DFT results

Within r2SCAN with spin–orbit coupling, positive charge carriers (holes) in hafnium zirconium oxide Hf₇ZrO₁₆ (space group P1) is found to have a Seebeck coefficient at 900 K (doping 1e+18 per cm³) of 813 μV/K, a Seebeck coefficient at 900 K (doping 1e+19 per cm³) of 615 μV/K, a Seebeck coefficient at 900 K (doping 1e+20 per cm³) of 417 μV/K and a Seebeck coefficient at 900 K (doping 1e+21 per cm³) of 225 μV/K.